At the rVV10 level, monoclinic V3S2Se3Te in #8 shows a cell volume V (Z = 2) of 375.0 Å³.